FePt2Cu (space group P4/mmm)
functional: DFT (r2SCAN)
cell volume V: 54.72 Å³
number of formula units Z: 1
volume per atom: 13.68 Å³

θ-tantalum mononitride
functional: PET-MAD-S 1.6 (machine-learned potential)
cell volume V (Z = 1): 21.47 Å³

CuGa15Bi8P8 (space group C2)
functional: r2SCAN+rVV10
cell volume V (Z = 2): 1585 Å³

La2Pd4Al3Si (space group P-4m2)
functional: MS-PBEl
cell volume V: 192.8 Å³
number of formula units Z: 1

MoFe3Si2 (space group P4/mmm)
functional: HISS
cell volume V (Z = 1): 63.67 Å³

InGa5P3As3 (space group Cm)
functional: GFN1-xTB (tight binding)
cell volume V: 562.0 Å³
number of formula units Z: 2

ZrHfN2 (space group P4/mmm)
functional: DFT (PBE)
cell volume V: 47.66 Å³
number of formula units Z: 1
volume per atom: 11.91 Å³

Ba2SrB2O6 (space group R-3m)
functional: DFT (r2SCAN)
cell volume V (hexagonal axes, 33 atoms): 494.7 Å³

LiIn2S3Br (space group Ima2)
functional: r2SCAN+rVV10
cell volume V (28 atoms): 641.2 Å³

Sr2PdPt (space group R3m)
functional: PET-MAD-S 1.6 (machine-learned potential)
cell volume V (hexagonal axes): 407.0 Å³
number of formula units Z: 3
volume per atom: 33.91 Å³

L21 Ni2NbGa
functional: vdW-DF2
cell volume V: 230.6 Å³
number of atoms in the cell: 16

rock-salt tantalum monocarbide (space group Fm-3m)
functional: revPBE
cell volume V: 90.27 Å³
number of formula units Z: 4